Compound  Space group  Functional  Result  expt.
Ag3PdCl7  Cm  r2SCAN+rVV10 shifted to the HSE06 gap  refractive index at 589 nm (at 16° from c) 2.49; refractive index at 589 nm (at 18° from a) 2.45; refractive index at 589 nm (along b) 2.41  -
C6H2CdN2O4  P2_1/c, monoclinic  r2SCAN+rVV10 shifted to the HSE06 gap  refractive index at 589 nm (at 45° from c) 1.65; refractive index at 589 nm (along b) 1.96; refractive index at 589 nm (at 22° from a) 1.98  -
Ir3Si5  P21/c  r2SCAN shifted to the HSE06 gap  refractive index at 589 nm (at 13° from a) 4.86; refractive index at 589 nm (along b) 5.07; refractive index at 589 nm (at 13° from c) 5.27  Ir3Si5 (P21/c): refractive index 3.581 (at 619.9 nm, polycrystalline film, spectroscopic ellipsometry)
NiFe(PO4)2  P2_1/m, monoclinic  r2SCAN+U shifted to the HSE06 gap  refractive index at 589 nm (nearly perpendicular to the ab plane) 1.84; refractive index at 589 nm (along b) 1.23; refractive index at 589 nm (at 9° from a) 2.37  -
TlMgFeCl5  C2/c  r2SCAN+U+rVV10 shifted to the HSE06 gap  refractive index at 589 nm (at 32° from c) 1.83; refractive index at 589 nm (along b) 1.87; refractive index at 589 nm (at 52° from a) 1.87  -
FrSeF6  R-3m, rhombohedral  r2SCAN shifted to the HSE06 gap  refractive index at 589 nm (across c) 1.41; refractive index at 589 nm (along c) 1.47  -
PdGeTeS2  C2/m, monoclinic  r2SCAN+rVV10 shifted to the HSE06 gap  refractive index at 589 nm (at 5° from a) 3.13; refractive index at 589 nm (along b) 4.00; refractive index at 589 nm (nearly perpendicular to the ab plane) 4.05  -
GdHPo  P-6m2, hexagonal  r2SCAN shifted to the HSE06 gap  refractive index at 589 nm (across c) 3.76; refractive index at 589 nm (along c) 4.04  -
BiClF2  Cmcm, orthorhombic  r2SCAN+rVV10 shifted to the HSE06 gap  refractive index at 589 nm (along a) 2.11; refractive index at 589 nm (along b) 2.36; refractive index at 589 nm (along c) 1.92  -
Sr2(CN2)BrCl  Cm  r2SCAN shifted to the HSE06 gap  refractive index at 589 nm (along b) 1.71; refractive index at 589 nm (at 24° from c) 1.72; refractive index at 589 nm (at 17° from a) 1.98  -
Li2NiZrO4  I-4m2, tetragonal  r2SCAN+U shifted to the HSE06 gap  refractive index at 589 nm (across c) 2.04; refractive index at 589 nm (along c) 2.06  -
Sr2PtNpO6  C2/m, monoclinic  r2SCAN shifted to the HSE06 gap  refractive index at 589 nm (perpendicular to the bc plane) 2.20; refractive index at 589 nm (along c) 2.51; refractive index at 589 nm (along b) 2.55  -
CsNpGeI6  C2, monoclinic  r2SCAN+rVV10 shifted to the HSE06 gap  refractive index at 589 nm (at 4° from c) 2.03; refractive index at 589 nm (along b) 2.09; refractive index at 589 nm (nearly perpendicular to the bc plane) 2.12  -
rhabdophane-type YPO4  -  r2SCAN shifted to the HSE06 gap  refractive index at 589 nm (across c) 1.64; refractive index at 589 nm (along c) 1.69  YPO4 (xenotime, I41/amd): refractive index 1.721 (at 589 nm, in the basal plane, natural mineral), refractive index 1.81 (single crystal, at 589 nm, along c)
SrZnP14  Pnma, orthorhombic  r2SCAN shifted to the HSE06 gap  refractive index at 589 nm (along a) 3.42; refractive index at 589 nm (along b) 3.60; refractive index at 589 nm (along c) 3.59  -
BaSiN2  Pnma  r2SCAN shifted to the HSE06 gap  refractive index at 589 nm (along a) 2.37; refractive index at 589 nm (along b) 2.38; refractive index at 589 nm (along c) 2.36  -